DFT results

PdY (#63) by r2SCAN => cell volume 178.3 Å³, number of formula units Z 4
AlNaSiS₄ (#23) by r2SCAN => cell volume (14 atoms) 327.2 Å³, volume per atom 23.37 Å³
Ca₂Ba₂As₂O (#139) by r2SCAN0 => cell volume (Z = 2) 375.6 Å³
NiTiSi₂ (#31) by PBEsol => cell volume 101.9 Å³, number of formula units Z 2
HgTlCl₃ (#62) by r2SCAN+D4 => cell volume (Z = 4) 560.8 Å³, volume per atom 28.04 Å³
Tb2PbTe (I41/amd) by r2SCANh => cell volume 486.6 Å³, number of atoms in the cell 16
KNa2DyCl6 (R3) by r2SCAN+rVV10 => cell volume (hexagonal axes) 820.2 Å³, number of formula units Z 3, volume per atom 27.34 Å³
V₅TlSe₈ (#8) by r2SCAN+rVV10 => cell volume 579.6 Å³, number of formula units Z 2
VTl₂KCl₆ (#148) by r2SCAN+U+rVV10 => cell volume (hexagonal axes, Z = 3) 838.2 Å³, volume per atom 27.94 Å³
PbBa₂O₄ (#55) by PBEsol => cell volume (14 atoms) 245.4 Å³, volume per atom 17.53 Å³
Sn₂SrAs₂ (#166) by r2SCAN+rVV10 => cell volume (hexagonal axes) 414.3 Å³, number of formula units Z 3
InLa₃ (#194) by PBE => cell volume 263.5 Å³, number of formula units Z 2, volume per atom 32.94 Å³
Ta₂NiCa₃O₉ (#164) by PBE+U => cell volume 189.3 Å³, number of atoms in the cell 15
tetragonal HfO₂ by PBEsol => cell volume (Z = 2) 65.70 Å³, volume per atom 10.95 Å³
NiBaTe₃ (#12) by r2SCAN => cell volume 4662 Å³, number of atoms in the cell 150
Mg3HgBr8 (R-3m) by r2SCAN+rVV10 => cell volume (hexagonal axes, 36 atoms) 987.8 Å³, volume per atom 27.44 Å³